Computed values

Crystal & Theory & Calculated bandgap of Ge [eV] \\
\hline
Si$_{0.15625}$Ge$_{0.71875}$Sn$_{0.125}$/Ge interface, strained to Ge (001) & HSE06+SOC & 0.716 \\